Task: estimate the rev-vdW-DF2 result for ordered HgSe0.5Te0.5 in P3m1, trigonal.
Answer: unit cell volume 135.5 Å³, number of atoms in the cell 4 and volume per atom 33.88 Å³

Q: What does r²SCAN+U give for Sr2NiRhO6 in C2/m, monoclinic?
A: The cell volume (Z = 2) is 253.6 Å³ and the volume per atom is 12.68 Å³.